Calculated properties

Calculations on 3R-WSe2 with r2SCAN+D3(BJ)-ATM yield a cell volume (hexagonal axes, 9 atoms) of 187.8 Å³.